Calculated properties

LAK predicts that cubic Ti7Ir (space group Pm-3, No. 200) has a unit-cell volume of 136.1 Å³, a number of atoms in the cell of 8 and a volume per atom of 17.01 Å³.